Simulation summary

Calculations on AgP3O6 (P2/m, monoclinic) with MS-B86bl yield a cell volume V of 152.3 Å³ and a number of formula units Z of 1.
Calculations on In2Ga3AlSb6 (P3m1, trigonal) with DFT-r2SCAN yield a cell volume V of 372.6 Å³, a number of atoms in the cell of 12 and a volume per atom of 31.05 Å³.
With SevenNet-l3i5 (machine-learned potential), we obtain for SnSi3 (Pm, monoclinic) a cell volume V of 287.0 Å³ and a number of formula units Z of 3.
With GFN1-xTB (tight binding), we obtain for Ge2Si (Imma, orthorhombic) a cell volume V of 281.7 Å³, a number of formula units Z of 4 and a volume per atom of 23.47 Å³.
Calculations on IrCu4Al2 (R-3m, rhombohedral) with SevenNet-0 (machine-learned potential) yield a cell volume V (hexagonal axes) of 280.4 Å³, a number of formula units Z of 3 and a volume per atom of 13.35 Å³.
With SevenNet-l3i5 (machine-learned potential), we obtain for HfCo2In (Fm-3m, cubic) a cell volume V (16 atoms) of 243.2 Å³.
With DFT-r2SCAN, we obtain for BaCrHfO6 (P-1, triclinic) a cell volume V (72 atoms) of 1019 Å³ and a volume per atom of 14.15 Å³.
Calculations on TaNb2O3 (P4/mmm, tetragonal) with DFT-r2SCAN yield a cell volume V of 74.88 Å³, a number of atoms in the cell of 6 and a volume per atom of 12.48 Å³.
With r²SCAN+rVV10, we obtain for LuI3 (lutetium(III) iodide) (R-3, rhombohedral) a cell volume V (hexagonal axes) of 970.6 Å³ and a number of atoms in the cell of 24.
With DFT-PBE, we obtain for CuInS2 (copper indium sulfide) (P63/mmc, hexagonal) a cell volume V of 188.7 Å³ and a number of formula units Z of 2.
With DFT-PBEsol, we obtain for Ca5(PO4)3F (P63/m) a cell volume V of 517.4 Å³ and a number of atoms in the cell of 42.
With DFT (LDA), we obtain for rutile germanium oxide (P42/mnm, tetragonal) a cell volume V of 56.36 Å³, a number of atoms in the cell of 6 and a volume per atom of 9.393 Å³.
With EAM (force field), we obtain for FePtNi (Imm2, orthorhombic) a cell volume V (6 atoms) of 71.57 Å³.
Calculations on CsBi3Se5 (Pnma, orthorhombic) with HSEsol yield a cell volume V (Z = 4) of 1151 Å³.
Calculations on Zr6GaSn (P-6m2) with DFT-PBE yield a cell volume V of 172.2 Å³ and a number of formula units Z of 1.
With DFT-r2SCAN, we obtain for Li3Ba2NbN4 (C2/c, monoclinic) a cell volume V of 615.6 Å³ and a number of atoms in the cell of 40.
Calculations on CsRbHgTe (F-43m, cubic) with LAK yield a cell volume V of 713.3 Å³, a number of atoms in the cell of 16 and a volume per atom of 44.58 Å³.
Calculations on Ca2Ru4B2SnSi3 (I4mm, tetragonal) with DFT-PBEsol yield a cell volume V of 372.6 Å³, a number of atoms in the cell of 24 and a volume per atom of 15.52 Å³.
With DFT-r2SCAN, we obtain for CaVOS2 (P-1, triclinic) a cell volume V of 325.8 Å³, a number of atoms in the cell of 20 and a volume per atom of 16.29 Å³.
With rigid-ion Morse (force field), we obtain for BaSrZrSnO6 (F-43m, cubic) a cell volume V of 566.5 Å³ and a number of atoms in the cell of 40.
Calculations on Mg2SeTe (P3m1, trigonal) with DFT-PBEsol yield a cell volume V of 118.3 Å³, a number of atoms in the cell of 4 and a volume per atom of 29.58 Å³.
Calculations on Li2ZrP2 (P-3m1, trigonal) with DFT-HSE06 yield a cell volume V (5 atoms) of 84.30 Å³ and a volume per atom of 16.86 Å³.
Calculations on MgZn4SeTe4 (R3m, rhombohedral) with DFT (LDA) yield a cell volume V (hexagonal axes, 30 atoms) of 801.8 Å³.
Calculations on MgHg3O4 (Cmcm) with DFT-PBEsol yield a cell volume V of 509.0 Å³ and a number of formula units Z of 4.
With DFT-HSE06, we obtain for SrPtCuGa2 (P4/nmm, tetragonal) a cell volume V (Z = 2) of 196.2 Å³ and a volume per atom of 19.62 Å³.
With SevenNet-l3i5 (machine-learned potential), we obtain for IrPTe (Pmn21, orthorhombic) a cell volume V of 117.1 Å³ and a number of atoms in the cell of 6.
Calculations on BaMgCu2V2O8 (P-3, trigonal) with r²SCAN+D3(BJ)-ATM yield a cell volume V (14 atoms) of 171.5 Å³.
With rev-vdW-DF2, we obtain for SnTe (tin monotelluride) (Pnma, orthorhombic) a cell volume V of 257.0 Å³ and a number of formula units Z of 4.
Calculations on CsMnCdBi2 (P42/mmc, tetragonal) with DFT-r2SCAN yield a cell volume V (Z = 2) of 350.2 Å³ and a volume per atom of 35.02 Å³.
Calculations on Cd2HgS2Se (P3m1, trigonal) with DFT-PBE yield a cell volume V (Z = 1) of 164.7 Å³ and a volume per atom of 27.45 Å³.
Calculations on GdPt3 (Pm-3m, cubic) with DFT-r2SCAN yield a cell volume V (4 atoms) of 69.88 Å³.
Calculations on B2 PdCu (Pm-3m) with EAM (force field) yield a cell volume V of 27.31 Å³ and a number of formula units Z of 1.